Calculated properties

SrGeN₂O₈ (C2/m, #12) | DFT-PBEsol | unit cell volume (24 atoms): 258.3 Å³ | volume per atom: 10.76 Å³